First-principles data

formula; space group; functional; result; observed
HfZrB4; P6/mmm; PET-OMAD-S (machine-learned potential); entropy at 298.15 K 84.60 J/(mol K); -
magnesium germanium nitride (MgGeN2); P3m1; PET-OMAD-S (machine-learned potential); entropy at 298.15 K 63.76 J/(mol K); -
Si2GeSn; P-4m2; PET-OMAD-S (machine-learned potential); entropy at 298.15 K 117.00 J/(mol K); -
Ag3Al; P-6m2; PET-OMAD-S (machine-learned potential); entropy at 298.15 K 156.60 J/(mol K); -
Sc2O2Se; P-3m1; PET-OMAD-S (machine-learned potential); entropy at 298.15 K 105.75 J/(mol K); -
AgGa; P-6m2; DFT-PBEsol; entropy at 298.15 K 89.32 J/(mol K); -
TaW2N3; R32; PET-OMAD-S (machine-learned potential); entropy at 298.15 K 126.54 J/(mol K); -
La2AsTe; P4/mmm; DFT-PBEsol; entropy at 298.15 K 167.20 J/(mol K); -
ScBiV2O8; I-4m2; DFT-PBEsol; "entropy at 298.15 K 258.6 J/(mol K); isotropically averaged refractive index n(λ → ∞) 2.362; optical birefringence (extraordinary minus ordinary) 0.273"; -
BaAgP; P-6m2; PET-OMAD-S (machine-learned potential); entropy at 298.15 K 124.35 J/(mol K); -
InGaPAs; P3m1; DFT-r2SCAN; entropy at 298.15 K 128.68 J/(mol K); -
AuAg; R-3m; DFT-PBEsol; entropy at 298.15 K 88.60 J/(mol K); -
SrTl2P2; P6_3/mmc; PET-OMAD-S (machine-learned potential); entropy at 298.15 K 202.75 J/(mol K); -
wurtzite ZnSe; P63mc; DFT-PBEsol; entropy at 298.15 K 72.80 J/(mol K); ZnSe (F-43m): standard entropy = 16.8 cal/(mol K) (298 K)
CaInN; P4/nmm; DFT-r2SCAN; entropy at 298.15 K 86.22 J/(mol K); -
SrZn2N2; P-3m1; DFT-PBEsol; entropy at 298.15 K 124.20 J/(mol K); -
InSc; P4/mmm; DFT-PBEsol; entropy at 298.15 K 74.72 J/(mol K); -
Bi2Pd; I4/mmm; DFT-PBEsol; entropy at 298.15 K 161.10 J/(mol K); -
Sr4SSe3; P4/mmm; DFT-r2SCAN; entropy at 298.15 K 311.28 J/(mol K); -
Ga2AsSb; R-3m; DFT-r2SCAN; entropy at 298.15 K 177.92 J/(mol K); -
Sn3SeTe2; P-3m1; DFT-PBEsol; entropy at 298.15 K 295.20 J/(mol K); -
Au2In; I4/mmm; DFT-r2SCAN; entropy at 298.15 K 157.62 J/(mol K); -
K4CdAs2; R-3m; PET-OMAD-S (machine-learned potential); entropy at 298.15 K 331.03 J/(mol K); -
MoRh; P4/mmm; PET-OMAD-S (machine-learned potential); entropy at 298.15 K 64.00 J/(mol K); -